| Crystal | Space group | Theory | Result |
|---|---|---|---|
| BaSb2B4O12 | C2/c | r2SCAN | square root of the per-axis mean-square displacement (MSD) of Ba at 298 K 0.115 Å; square root of the per-axis mean-square displacement (MSD) of Sb at 298 K 0.061 Å; square root of the per-axis mean-square displacement (MSD) of B at 298 K 0.078 Å; square root of the per-axis mean-square displacement (MSD) of O at 298 K 0.092 Å |
| BiIn2Sb | I-42d | r2SCAN+rVV10 | square root of the per-axis mean-square displacement (MSD) of In at 298 K 0.144 Å; square root of the per-axis mean-square displacement (MSD) of Bi at 298 K 0.135 Å; square root of the per-axis mean-square displacement (MSD) of Sb at 298 K 0.128 Å |
| Sr2CaP4 | Fdd2 | r2SCAN+rVV10 | square root of the per-axis mean-square displacement (MSD) of Sr at 298 K 0.095 Å; square root of the per-axis mean-square displacement (MSD) of Ca at 298 K 0.117 Å; square root of the per-axis mean-square displacement (MSD) of P at 298 K 0.095 Å |
| tetragonal AuCsI3 perovskite | I4/mmm | r2SCAN+rVV10 | square root of the per-axis mean-square displacement (MSD) of Cs at 298 K 0.213 Å; square root of the per-axis mean-square displacement (MSD) of Au at 298 K 0.138 Å; square root of the per-axis mean-square displacement (MSD) of I at 298 K 0.181 Å |
| weberite-type TaY3O7 | C222_1 | r2SCAN | square root of the per-axis mean-square displacement (MSD) of Y at 298 K 0.071 Å; square root of the per-axis mean-square displacement (MSD) of Ta at 298 K 0.058 Å; square root of the per-axis mean-square displacement (MSD) of O at 298 K 0.090 Å |
| Fe3B2 | P4/mbm | r2SCAN | square root of the per-axis mean-square displacement (MSD) of Fe at 298 K 0.055 Å; square root of the per-axis mean-square displacement (MSD) of B at 298 K 0.066 Å |
| chalcopyrite CdSiP2 | - | r2SCAN | square root of the per-axis mean-square displacement (MSD) of Cd at 298 K 0.108 Å; square root of the per-axis mean-square displacement (MSD) of Si at 298 K 0.081 Å; square root of the per-axis mean-square displacement (MSD) of P at 298 K 0.086 Å |
| NiS6F2 | C2/m | r2SCAN+rVV10 | square root of the per-axis mean-square displacement (MSD) of Ni at 298 K 0.128 Å; square root of the per-axis mean-square displacement (MSD) of S at 298 K 0.132 Å; square root of the per-axis mean-square displacement (MSD) of F at 298 K 0.187 Å |
| BaIn2Te4 | P4/nbm | r2SCAN+rVV10 | square root of the per-axis mean-square displacement (MSD) of Ba at 298 K 0.137 Å; square root of the per-axis mean-square displacement (MSD) of In at 298 K 0.127 Å; square root of the per-axis mean-square displacement (MSD) of Te at 298 K 0.126 Å |
| Li6O5PBr | F-43m | r2SCAN | square root of the per-axis mean-square displacement (MSD) of Li at 298 K 0.146 Å; square root of the per-axis mean-square displacement (MSD) of P at 298 K 0.073 Å; square root of the per-axis mean-square displacement (MSD) of O at 298 K 0.088 Å; square root of the per-axis mean-square displacement (MSD) of Br at 298 K 0.111 Å |
| TiGe2O6 | C2/c | r2SCAN | square root of the per-axis mean-square displacement (MSD) of Ti at 298 K 0.072 Å; square root of the per-axis mean-square displacement (MSD) of Ge at 298 K 0.079 Å; square root of the per-axis mean-square displacement (MSD) of O at 298 K 0.107 Å |
| ZrTiN2 | P4/mmm | r2SCAN | square root of the per-axis mean-square displacement (MSD) of Zr at 298 K 0.051 Å; square root of the per-axis mean-square displacement (MSD) of Ti at 298 K 0.075 Å; square root of the per-axis mean-square displacement (MSD) of N at 298 K 0.063 Å |